Simulation summary

We ran r2SCAN shifted to the HSE06 gap on CaTiO<sub>3</sub> (space group P4mm, No. 99) and found that its refractive index in the long-wavelength limit is 2.12, its optical dielectric constant is 4.51, its real part of the complex refractive index at 589 nm is 2.19, its long-wavelength refractive-index anisotropy is 0.021, its optical birefringence at 589 nm is 0.031 and its Abbe number is 25. Experiment gives CaTiO3 (perovskite, Pnma) an electronic permittivity of 6.3 and a size of the birefringence of 0.017 (at 589 nm). Experiment gives CaTiO3 (perovskite, orthorhombic, Pnma) a refractive index of 2.3 (single crystal, at 589 nm, mean of the principal indices).
We ran r2SCAN+rVV10 on Y<sub>6</sub>As<sub>5</sub>Te (space group C2/m, No. 12) and found that its 4d orbital population per Y atom (occupied states) is 2.0, its 4s orbital population per As atom (occupied states) is 1.5, its occupied As 4s band center relative to the Fermi level is -11.00 eV, its 4p orbital population per As atom (occupied states) is 4.0, its occupied As 4p band center relative to the Fermi level is -2.91 eV and its 5s orbital population per Te atom (occupied states) is 1.6.
When LaGeSb (space group Cmcm, No. 63) is calculated with r2SCAN+rVV10, the intensity reflection coefficient at 450 nm is 45 %, the intensity reflection coefficient at 550 nm is 48 %, the intensity reflection coefficient at 633 nm is 47 % and the intensity reflection coefficient at 650 nm is 48 %.
We ran r2SCAN+rVV10 on In<sub>10</sub>IrS<sub>10</sub> (space group Pbam, No. 55) and found that its magnetic moment is 0.05 Bohr magnetons per atom.